crystal & symmetry & method & remark & magnetic moment [μB/formula unit] \\
\hline
orthorhombic ZnMnO2 & Pmc2_1 & WC & other calculations of this phase find no net moment & 4.98 \\
CsVTe2 & C2/m & r2SCAN+rVV10 & the magnetic order is undecided & 0.00 \\
cubic SnLu3B & Pm-3m & r²SCAN & - & 0.00 \\
tetragonal ZnLiRbBr4 & I-4 & r²SCAN & - & 0.00 \\
monoclinic Ta2Ti4C5 & C2/m & r²SCAN & - & 0.00 \\
monoclinic PuCs2BrCl5 & Cm & r²SCAN & another spin order may be lower & 4.00 \\
Sr4SnO5 & P1 & r²SCAN & - & 0.00 \\
tetragonal BeB2CN4 & I-4 & r²SCAN & - & 0.00 \\
rhombohedral NbCoO3 & R-3 & HSE & not the ground state & 2.0 \\
hafnon (HfSiO4) & - & GGA-PBE & - & 0.00 \\
cubic In7Sc & Fm-3m & r²SCAN & - & 0.00 \\
La3Zn2Al3 & Cmcm & r²SCAN & - & 0.00 \\
cubic GaPd & Pm-3m & r²SCAN & - & 0.00 \\
orthorhombic NiHf5TmSb2 & Amm2 & r²SCAN & 4f moments left out & 0.00 \\
CaCr3O4 & Pm-3n & GGA-PBE & - & 0.00 \\
monoclinic Bi2Ba4As & C2/m & r2SCAN+rVV10 & - & 0.00 \\
tetragonal Ga4WTi5 & P4/mmm & r²SCAN & - & 0.95 \\
cubic VLaO3 & Pm-3m & GGA-PBE & doubtful; another spin order may be lower & 0.60 \\
tetragonal MoBe2ZnN4 & I-4 & r²SCAN & - & 0.00 \\
orthorhombic Ni2EuSi & Pnma & PBE+U & another spin order may be lower & 6.95 \\
cubic Cr4MgO8 & F-43m & GGA-PBE & another spin order may be lower & 10.00 \\
pyrochlore In2Pt2O7 & - & HSE & - & 0.00 \\
orthorhombic PdBa2H6 & Fmmm & r²SCAN & - & 0.00 \\
orthorhombic AcB2Cl & Immm & r2SCAN+rVV10 & - & 0.00 \\